formula	space group	system	method	remark	result	expt.
Rb₂MnSe₃	Cmcm	-	r2SCAN+rVV10	-	saturation magnetization 0.19 T; spin polarization of the density of states at the Fermi level 95 %	-
Al2Mo3O12	Pbcn	-	r2SCAN shifted to the HSE06 gap	-	a-axis refractive index at 589 nm 1.92; refractive index n along [010] at λ = 589 nm 1.93; c-axis refractive index at 589 nm 1.93	-
PNO	I2₁2₁2₁	uniaxial strain ∥ [100]: +0.8%	r2SCAN+D4	-	lowest optical-branch frequency at the BZ center (negative for an imaginary mode) 232.9 cm-1; ⟨ε∞⟩ 3.058; static refractive index n(0) averaged over directions 1.749	-
V₂Ni₉Sn	P4/mmm	-	r2SCAN	-	unscreened plasma frequency 2.25 eV; Fermi-surface rms average of vF 1.79 ×10⁵ m/s; ρλ 20.8 ×10⁻¹⁶ Ω m²; lowest plasma frequency ωp 1.56 eV; highest plasma frequency ωp in any direction 2.52 eV; ρλ product along the best axis 16.3 ×10⁻¹⁶ Ω m²	-
Ba₆SbP₂I₃	C2/m	-	r2SCAN+rVV10	-	formation energy relative to the convex hull 6 meV atom⁻¹; cohesive energy per atom 3.99 eV/atom; density 4.61 g/cm^3; formation enthalpy with spin-orbit coupling -1.685 eV/atom	-
Pt3AgCu4	Pmm2	-3% uniaxial strain along [010], other dimensions held	PBEsol	-	calculated E_gap 0.00 eV	-
Mg(0001)/single-layer h-BN	-	-	r2SCAN+rVV10	-	unrelaxed work of separation W_sep 0.206 J/m2; interlayer distance 3.857 Å; contact work function 3.906 eV; vacuum-level shift ΔE_vac upon sheet adsorption -0.406 eV	-
Na₂HPO₄ (sodium phosphate dibasic)	P2₁	-	r2SCAN shifted to the HSE06 gap	-	RI (long-wavelength limit) 1.51; electronic part of the relative permittivity (εel) 2.29; RI at 589 nm 1.52; long-wavelength Δn 0.051; birefringence at 589 nm 0.052; Abbe's number 80	Na2HPO4 (P21/m): refractive index 1.525 (at 589 nm, greatest principal value)
MgCrBr₆	R3̄	-	r2SCAN	-	C13 21.08 GPa; C33 59.18 GPa; C44 14.89 GPa; largest local magnetic moment (spin contribution) 2.823 μB; Poisson's ratio (Voigt–Reuss–Hill average) 0.280; polycrystalline longitudinal sound velocity 3.462 km/s	-
Cu2InGaO4	P-3m1	-	r2SCAN shifted to the HSE06 gap	-	calculated absorption edge offset above Eg 1.93 eV; direct absorption onset at α = 10 μm⁻¹ 4.61 eV; 589 nm absorption coefficient due to k-conserving transitions 0.00 per μm; ideal solar cell efficiency η (thickness L = 0.5 μm, direct absorption) 0.7 %	-
NaLi₂PBr₆	R3̄	-	PBEsol	-	heat of formation -1.16 eV/atom	-
KBaGdMo₃O₁₂	Cc	-	r2SCAN+U	the magnetic order is undecided	largest local moment 6.89 μB; saturation magnetization 0.00 T; ferromagnetic stabilization energy relative to the lowest competing magnetic order 0.0 meV per magnetic atom	-
Ga2SbP	Pmc21	-	HSE06	-	density 4.984 g/cm^3; mean nearest-neighbour (NN) spacing 2.444 Å; unit-cell parameter a 4.085 Å; b 7.082 Å; unit cell dimension c 6.730 Å; ⟨dNN⟩ (Sb site, 4-fold coordination) 2.626 Å	-
Ba₄Mg(CN₂)₄F₂	P2₁/c	-	HSE06	-	calculated Eg (direct) 4.98 eV	-
ZrGeO4	I41/amd	(110) surface, 7.1 Å film	HSE06	-	surface ionization energy 8.79 eV	-
TaPd₅	Cmmm	under biaxial strain of +1.6% in the (010) plane	r2SCAN	-	lowest optical-branch frequency at the BZ center (negative for an imaginary mode) 91.88 cm-1	-
FeNi₄Pt	Cmmm	-	r2SCAN with spin–orbit coupling	-	magneto-crystalline anisotropy energy density K_MCA 2.82 MJ/m³; E_MAE 0.25 meV per magnetic atom; μ₀H_a 6.5 T; magnetic hardness parameter κ 1.71; upper limit of the energy product 241 kJ/m³; spin magnetization μ₀M 1.10 T	-
MnCl4	P2/c	-	r2SCAN+U+rVV10	-	Mn 3d orbital occupancy per atom 5.1; occupied Mn 3d band centre relative to the VBM -4.05 eV; Cl 3p orbital occupancy per atom 5.3; occupied Cl 3p band centre relative to the VBM -2.11 eV	-
Cr₂Ta₂O₁₁	R3̄m	-	r2SCAN+rVV10	-	electron effective mass 1.50 mₑ	-
Rh2ZnIn	Fm-3m	-	r2SCAN+rVV10	-	heat of formation -0.51 eV/atom	-
CoP2O6	P-31m	on the lattice of CoAs2O6	r2SCAN	-	mean nearest-neighbour (NN) spacing 1.820 Å; ⟨dNN⟩ (P site, 6-fold coordination) 1.769 Å	-
Cu2HgSnS4	I-42m	-	r2SCAN	-	nearest-neighbour Cu–S distance 2.31 Å; nearest-neighbour Sn–S distance 2.44 Å; nearest-neighbour Hg–S distance 2.57 Å	-
Tl2BiInCl6	R3	-	r2SCAN+rVV10	-	nearest-neighbour Bi–Cl distance 2.65 Å; nearest-neighbour In–Cl distance 3.02 Å; nearest-neighbour Tl–Cl distance 3.18 Å	-
Ti₃Pd₅	P4/mmm	-	LDA	-	density of electronic states g(E) within roughly 0.2 eV on either side of the Fermi level 0.708 states/eV per atom	-
Ti2RuS4	C2/m	-	r2SCAN	-	real part of the dielectric constant at a wavelength of 633 nm 2.8; Im(ε) at 633 nm 12	-
K₃LiPu₂O₉	P3̄m1	-	r2SCAN shifted to the HSE06 gap	-	RI (long-wavelength limit) 2.24; electronic part of the relative permittivity (εel) 5.00; RI at 589 nm 2.42; long-wavelength Δn 0.035; birefringence at 589 nm 0.059; direct absorption onset at α = 1 μm⁻¹ 2.73 eV	-
MnP₃O₉ (manganese(III) metaphosphate)	Cc	-	r2SCAN+U	-	stiffness matrix element C44 16.3 GPa; stiffness matrix element C55 33.6 GPa; stiffness matrix element C66 36.0 GPa; stiffness matrix element C15 16.5 GPa; stiffness matrix element C25 -2.9 GPa; stiffness matrix element C35 16.1 GPa	-
HoAgS2	P41212	-	r2SCAN	-	electron effective mass in the ab plane 0.62 mₑ; electron effective mass along c 0.59 mₑ	-
Tl₂SrUBr₈	P1̄	-	HSE06	-	calculated Eg (direct) 2.75 eV	-
Ca3PdAg2	Cmmm	-	r2SCAN	-	(ρλ)_max (worst transport axis) 13.3 ×10⁻¹⁶ Ω m²	-
Zr₃RuO	Cmcm	-	r2SCAN	-	calculated E_gap 0.00 eV	-
Ba₂BiFeO₆	Fm3̄m	-	r2SCAN with spin–orbit coupling	-	magneto-crystalline anisotropy energy density K_MCA -1.10 MJ/m³; E_MAE -0.97 meV per magnetic atom	-